formula & method & remark & Cahill-Pohl minimum thermal conductivity at room temperature [W m-1 K-1] & Cahill minimum lattice thermal conductivity κ$_{min}$ at high temperature [W m-1 K-1] & longitudinal speed of sound [km/s] & transverse elastic wave velocity [km/s] \\
\hline
amorphous hafnium yttrium oxynitride (Y/(Hf+Y) = 0.21, N/(N+O) = 0.08) & r2SCAN+rVV10 & a learned potential made the glass & 0.93 & 1.0 & 4.99 & 2.58 \\
amorphous Sb16Te76Se8 & r2SCAN+rVV10 & a learned potential made the glass; its conductivities tend to be high & 0.23 & 0.23 & 2.21 & 1.15 \\
a-W$_{0.4}$Pb$_{0.36}$Te$_{0.24}$O$_{2.04}$ & r2SCAN+rVV10 & a learned potential made the glass & 0.47 & 0.48 & 2.74 & 1.42 \\
amorphous La58Ba42 oxide & r2SCAN+rVV10 & a learned potential made the glass & 0.53 & 0.55 & 3.70 & 1.81 \\
a-Te$_{0.81}$As$_{0.19}$ & r2SCAN+rVV10 & a learned potential made the glass; its conductivities tend to be high & 0.22 & 0.23 & 2.10 & 1.12 \\
amorphous C78H22 at 1.914 g/cm³ & r2SCAN+rVV10 & a learned potential made the glass & 1.8 & 3.1 & 10.6 & 6.10 \\
a-Hf$_{0.58}$Sr$_{0.42}$O$_{1.58}$ & r2SCAN+rVV10 & a learned potential made the glass & 0.74 & 0.80 & 4.28 & 2.22 \\
a-Se-Si (40 at.% Si, balance Se) & r2SCAN+rVV10 & a learned potential made the glass; its conductivities tend to be high & 0.31 & 0.32 & 2.62 & 1.48 \\
a-Al-O-N (42.9 at.% O and 14.3 at.% N, balance Al) & r2SCAN+rVV10 & a learned potential made the glass & 1.5 & 2.1 & 8.65 & 4.87 \\
amorphous Al36Na31Si17Zr16 oxide & r2SCAN+rVV10 & a learned potential made the glass & 1.0 & 1.2 & 5.76 & 3.20 \\
amorphous Hf38Ba37Zr25 oxide & r2SCAN+rVV10 & a learned potential made the glass & 0.68 & 0.72 & 4.09 & 2.09 \\
a-SiN (atomic ratio Si:N = 42.9:57.1) & r2SCAN+rVV10 & a learned potential made the glass & 1.6 & 2.5 & 10.2 & 5.96 \\